Simulation summary

compound & symmetry & method & result \\
\hline
Tl$_2$NiTiO$_6$ & No. 12 & r2SCAN+U & sizes of spin moments (with spin-orbit coupling, Ni) 1.69 μB \\
SrPuGeO$_5$ & No. 15 & r²SCAN & sizes of spin moments (with spin-orbit coupling, Pu) 3.29 μB; net spin moment (with spin-orbit coupling) 3.84 μB per formula unit \\
rhombohedral sodium lanthanum uranium telluride Na3La3UTe8 & R-3m & r2SCAN+rVV10 & sizes of spin moments (with spin-orbit coupling, U) 1.99 μB; net spin moment (with spin-orbit coupling) 1.91 μB per formula unit \\
Na$_5$NpS$_5$ & No. 12 & r²SCAN & sizes of spin moments (with spin-orbit coupling, Np) 2.16 μB \\